Calculated properties

At the DFT (r2SCAN) level, monoclinic CoNiPd$_3$ (space group P2$_1$/m) shows a ⟨q$_{Bader}$⟩(Co) of 0.46 e, a ⟨q$_{Bader}$⟩(Ni) of 0.18 e and a ⟨q$_{Bader}$⟩(Pd) of -0.21 e. According to r²SCAN+rVV10 with HSE06 band edges, tetragonal Si$_3$Ge(112) [diamond structure (110)] on a cubic Bi$_2$Sn$_2$O$_7$(110) substrate has a hole barrier from Si$_3$Ge into Bi$_2$Sn$_2$O$_7$ of 2.30 eV.